Computed values

Calculations on BaCr(PO4)2 [C2/m] with r²SCAN+U yield a stiffness coefficient c44 of 44.7 GPa, a stiffness coefficient c55 of 44.6 GPa, a stiffness coefficient c66 of 43.8 GPa, a stiffness coefficient c15 of -21.6 GPa, a stiffness coefficient c25 of -14.4 GPa and a stiffness coefficient c35 of -13.5 GPa.

With r²SCAN+SOC, we obtain for Ag2BeGeSe4 [I-4] (remark: The undoped crystal's own electrons and holes change the coefficient by 10 μV/K or more up to 10¹⁸ per cm³ at 900 K, and the second set's often at heavier doping and lower temperature too. Those values hang on the gap, and on giving electrons and holes the same relaxation time. r2SCAN usually makes a gap too narrow. HSE06 gives these bands a gap of 1.63 eV) an intrinsic electrical conductivity in the a direction divided by the relaxation time at 600 K of 0.00011 ×10¹⁸ per Ω m s, an intrinsic electrical conductivity in the a direction divided by the relaxation time at 900 K of 0.0081 ×10¹⁸ per Ω m s, an intrinsic electrical conductivity in the c direction divided by the relaxation time at 600 K of 0.00012 ×10¹⁸ per Ω m s and an intrinsic electrical conductivity in the c direction divided by the relaxation time at 900 K of 0.0078 ×10¹⁸ per Ω m s.

With r²SCAN+rVV10, we obtain for Br6 K4 Sn1 [R-3c] a number of electrons in occupied 3p states per K atom of 6.0, an occupied K 3p band center relative to the valence band maximum of -13.19 eV, a number of electrons in occupied 5s states per Sn atom of 1.9, an occupied Sn 5s band center relative to the valence band maximum of -4.89 eV, a number of electrons in occupied 5p states per Sn atom of 1.5 and a number of electrons in occupied 4p states per Br atom of 5.6.

Calculations on O14 P5 Tm1 [C2/c] with r²SCAN yield a hole effective mass along c of 3.6 m_0, a hole effective mass along a of 11 m_0 and a m_h* along b of 14 m_0.

Calculations on Co1 Nb2 Zr1 [P21/m] with r²SCAN yield an enthalpy of formation of -0.01 eV per atom.

Calculations on Ga1 La1 Y1 Zn1 [F-43m] with r²SCAN (remark: metallic, and in good metals electrons carry most of the heat) yield an electronic thermal conductivity κ_e at room temperature estimated using the Wiedemann-Franz law of 14 W/(m K), a B/G ratio of 1.65, a compressional wave velocity of 4.24 km s⁻¹, a transverse sound velocity of 2.45 km s⁻¹, an average speed of sound of 2.72 km s⁻¹, a T_D of 278 K and a κ_min of 0.60 W/(m K).

Calculations on Ge2 Ho1 Ir1 [Immm] (evaluated at temperature T = 600 K) with r²SCAN (remark: metallic, and in good metals electrons carry most of the heat; the lattice part leaves out scattering by electrons, so may be too high) yield a lattice contribution to the thermal conductivity of 2.2 W/(m K), a monoisotopic lattice thermal conductivity of 2.2 W/(m K), a phonon thermal conductivity for a grain size of 100 nm of 1.7 W/(m K), a phonon thermal diffusivity of 1.0 mm²/s, an isochoric volumetric heat capacity of 2.19 MJ/(m³ K) and an anharmonic phonon linewidth as a percentage of phonon frequency (weighted by heat capacity) of 2.3.

With r²SCAN, we obtain for C3 Ta2 Ti2 [C2/m] a Ti 3d contribution to N(E_F) in states per eV per Ti atom of 0.55, a Ta 5d contribution to N(E_F) in states per eV per Ta atom of 0.33 and a C 2p contribution to N(E_F) in states per eV per C atom of 0.050.